Calculated properties

| crystal | space group | system | theory | result |
|---|---|---|---|---|
| C15 CuBe<sub>2</sub> | - | compare: mixture | GGA-PBEsol | band gap calculated with the PBEsol functional 0.00 eV |
| Hf<sub>2</sub>Pd | I4/mmm | -0.5% isotropic strain within the (001) plane | r²SCAN | basal-plane ρλ 12.05 10⁻¹⁶ Ω m²; ρλ figure of merit for c-axis transport 12.07 10⁻¹⁶ Ω m²; energy difference ΔE with respect to the unstrained lattice 0.715 meV/atom; mean in-plane stress (negative in compression) -0.883 GPa |
| Bi<sub>2</sub>S<sub>3</sub> | R-3m | two-dimensional crystal, 1 ML | r²SCAN+D3(BJ) | cleavage energy E<sub>cl</sub> 0.30 J m-2 |
| tetragonal ThFr$_{2}$I$_{4}$Br$_{2}$ | I4/mmm | - | HSE | calculated direct gap E<sub>g</sub>^dir 3.89 eV |
| BaMnBeAs<sub>2</sub> | P4/nmm | - | HSE | calculated VBM–CBM gap 0.86 eV |
| V<sub>2</sub>Re | P-3m1 | - | r²SCAN | net spin moment 0.00 μB/atom |
| TaNiTe<sub>5</sub> | Cmcm | - | r²SCAN+rVV10 | net spin moment 0.00 μB/atom |
| Li<sub>4</sub>SeBr<sub>2</sub> | R3m | - | r²SCAN+D4 | mass per unit volume 2.95 g/cc; energy above the lowest-energy combination of other phases 46 meV/atom |
| NaBa<sub>2</sub>LaTe<sub>4</sub> | I-42d | non-spin-polarized | r²SCAN+rVV10 | formation energy from the elements -1.70 eV per atom |
| TlZnPS<sub>4</sub> | I222 | - | HSE | calculated VBM–CBM gap 3.47 eV |
| BaP<sub>3</sub> | C2/m | - | r²SCAN+rVV10 | static dielectric constant ε<sub>0</sub> 14.0 |
| Rb3OBr | Pm-3m | start: r²SCAN | G0W0 from r²SCAN | lowest direct r2SCAN+G0W0 bandgap 2.37 eV; offset of the smallest direct gap above the band gap in G0W0 starting from r2SCAN 0.00 eV |